DFT results

Se$_{6}$TlU$_{2}$ (Immm, No. 71) (+1.2% biaxial strain in the (001) plane) was studied in r²SCAN, where its N(E) within ~0.2 eV of E$_{F}$ equals 0.217 states/eV per atom, its electron spin polarization in an energy window around E$_{F}$ equals 54.18 %, its largest atomic spin magnetic moment equals 2.027 μB, its strain energy equals 2.269 meV/atom and its average in-plane normal stress (+ tensile, − compressive) equals 1.125 GPa.
Within LDA, TiNbFe (Imma) is found to have a N(E) within ~0.2 eV of E$_{F}$ of 0.957 states/eV per atom.
AuCu$_{2}$ (I4/mmm, No. 139) was studied in HSE06, where its N(E) within ~0.2 eV of E$_{F}$ equals 0.231 states/eV per atom and its Fermi velocity averaged over the Fermi surface equals 12.80 10⁵ m/s.
AuS$_{3}$Ta (Cmcm, No. 63) (at 12 GPa) was studied in r²SCAN, where its N(E) within ~0.2 eV of E$_{F}$ equals 0.046 states/eV per atom.
Within optB86b-vdW, Cu$_{5}$S (C2/m, No. 12) is found to have a N(E) within ~0.2 eV of E$_{F}$ of 0.328 states/eV per atom.
GaZr$_{3}$ (Pm$\bar{3}$n, No. 223) (on the lattice of Ti3Ga) was studied in r²SCAN, where its N(E) within ~0.2 eV of E$_{F}$ equals 0.934 states/eV per atom.
Within HISS, ditantalum silicide (Ta$_{2}$Si) (I4/mcm, No. 140) is found to have a N(E) within ~0.2 eV of E$_{F}$ of 0.345 states/eV per atom.
In2AlSb3 (I4/mmm) (+3% uniaxial strain along [110], other dimensions held) was studied in HSE06, where its N(E) within ~0.2 eV of E$_{F}$ equals 0.532 states/eV per atom.
Al$_{3}$CuSc$_{2}$ (Cm, No. 8) was studied in HSE12s, where its N(E) within ~0.2 eV of E$_{F}$ equals 0.578 states/eV per atom.
rhombohedral perovskite NiO$_{3}$Pr was studied in PBEsol, where its N(E) within ~0.2 eV of E$_{F}$ equals 1.798 states/eV per atom, its electron spin polarization in an energy window around E$_{F}$ equals 76.31 % and its largest atomic spin magnetic moment equals 1.620 μB.
Ni2Co3Pd (P-6m2) was studied in PBEsol, where its N(E) within ~0.2 eV of E$_{F}$ equals 1.037 states/eV per atom, its electron spin polarization in an energy window around E$_{F}$ equals -68.71 % and its largest atomic spin magnetic moment equals 1.809 μB.
Li2Ni3Si (R-3m) was studied in r²SCAN+rVV10, where its N(E) within ~0.2 eV of E$_{F}$ equals 0.430 states/eV per atom.